{"formula": "PtIrAl2", "sg": "Fm-3m", "xc": "PBEsol", "frequency of the lowest Γ-point optical mode (negative values denote imaginary frequencies) [cm⁻¹]": 105.9}
{"formula": "InGaAlSb3", "sg": "C2221", "xc": "PBEsol", "frequency of the lowest Γ-point optical mode (negative values denote imaginary frequencies) [cm⁻¹]": 41.12, "average lattice thermal conductivity at 300 K [W m⁻¹ K⁻¹]": 11.62, "orientation-averaged phonon thermal conductivity at 300 K for isotopically pure material [W m⁻¹ K⁻¹]": 11.68}
{"formula": "WMoPt2", "sg": "P4/mmm", "xc": "PBEsol", "frequency of the lowest Γ-point optical mode (negative values denote imaginary frequencies) [cm⁻¹]": 91.84, "ab-plane electron-phonon resistivity at 300 K [uOhm cm]": 25.53, "c-axis electron-phonon resistivity at 300 K [uOhm cm]": 20.67, "electron-phonon coupling strength λ": 0.468, "electronic mean free path ℓ at 300 K [nm]": 5.204}
{"formula": "Cs2HfI6", "sg": "Fm-3m", "xc": "HSE06", "frequency of the lowest Γ-point optical mode (negative values denote imaginary frequencies) [cm⁻¹]": 10.27}
{"formula": "AuNa3O", "sg": "#221", "case": "(001) biaxial strain, ε_∥ = +3%, ε_⊥ = 0", "xc": "PBEsol", "frequency of the lowest Γ-point optical mode (negative values denote imaginary frequencies) [cm⁻¹]": 71.83}
{"formula": "Al2Zn2Sr", "sg": "#123", "xc": "MACE-MPA-0 (machine-learned potential)", "frequency of the lowest Γ-point optical mode (negative values denote imaginary frequencies) [cm⁻¹]": 105.3}
{"formula": "WTi2B6", "sg": "#166", "xc": "PET-OMat-S (machine-learned potential)", "frequency of the lowest Γ-point optical mode (negative values denote imaginary frequencies) [cm⁻¹]": 175.5}
{"formula": "Al6PtGe2", "sg": "#189", "xc": "PET-OMAD-S (machine-learned potential)", "frequency of the lowest Γ-point optical mode (negative values denote imaginary frequencies) [cm⁻¹]": 87.22}
{"formula": "Sc2MgC", "sg": "#166", "xc": "HSE06", "frequency of the lowest Γ-point optical mode (negative values denote imaginary frequencies) [cm⁻¹]": 98.11}
{"formula": "Sn2PtS5Se", "sg": "P3m1", "xc": "rVV10", "frequency of the lowest Γ-point optical mode (negative values denote imaginary frequencies) [cm⁻¹]": 25.07}
{"formula": "Ge3Se2Te", "sg": "#10", "xc": "PET-OMAD-S (machine-learned potential)", "frequency of the lowest Γ-point optical mode (negative values denote imaginary frequencies) [cm⁻¹]": -96.04}
{"formula": "Al4PAs3", "sg": "Pmm2", "xc": "PET-OMat-S (machine-learned potential)", "frequency of the lowest Γ-point optical mode (negative values denote imaginary frequencies) [cm⁻¹]": 86.59, "average lattice thermal conductivity at 300 K [W m⁻¹ K⁻¹]": 44.06, "orientation-averaged phonon thermal conductivity at 300 K for isotopically pure material [W m⁻¹ K⁻¹]": 44.06}